First-principles data

According to GGA-PBEsol, scheelite-type WSrO₄ (uniaxial strain ∥ [110]: -0.8%) has a lowest zone-centre optic mode frequency (negative when imaginary) of 67.80 1/cm, a ⟨ε∞⟩ of 3.632 and a static refractive index n(0) averaged over directions of 1.906. In experiments on unstrained WSrO4 (I41/a), the refractive index is 1.8719 (at 589 nm, along c).

According to r2SCANh, NdHI₂ in P6₃/mmc (+2.25% [112̄0]/[0001] shear strain) (remark: doubtful: the run may have ended in a false, metastable or unconverged electronic or spin state) has a theoretical VBM–CBM gap of 2.09 eV.

According to r²SCAN, W₂Hf₂BaK₃O₁₂ in P4̄m2 has a root-mean-square band velocity at EF of 4.45 10⁵ m/s, an a-axis plasma frequency of 2.66 eV, a b-axis plasma frequency of 2.66 eV and an unscreened plasma frequency along c of 2.69 eV.

According to r²SCAN, MgGeP₂ in I4̄2d (external pressure of 4.5 GPa) has an atomic volume of 20.8 Å³ per atom.

At the r²SCAN level, Ga₄CuPdSc₂ in Amm2 (remark: metallic, and in good metals electrons carry most of the heat) shows a Wiedemann–Franz electronic thermal conductivity at 300 K of 26 W/(m K), a bulk-to-shear modulus ratio of 1.74, a P-wave velocity VP of 5.39 km s⁻¹, a transverse elastic wave velocity vt of 3.08 km s⁻¹, a Debye sound velocity vD of 3.42 km s⁻¹, a Debye temperature (ΘD) of 401 K and a minimal lattice thermal conductivity (k_min) of 1.0 W/(m K).

According to r²SCAN, CdCu₂SiTeS₃ in Cm has an average phonon frequency of the Cu atoms of 110 1/cm, an average phonon frequency of the Cd atoms of 94 1/cm, an average phonon frequency of the Si atoms of 360 1/cm, an average phonon frequency of the Te atoms of 124 1/cm and an average phonon frequency of the S atoms of 265 1/cm.

At the r²SCAN level, Sc2RhPuO8 in Cmmm shows a formation enthalpy of -2.65 eV/atom.

At the PET-OMat-S (machine-learned potential) level, Hg₃Se₂Te in P3m1 (remark: without LO-TO splitting) shows a highest phonon wavenumber at q = 0 (without LO–TO splitting) of 158 1/cm.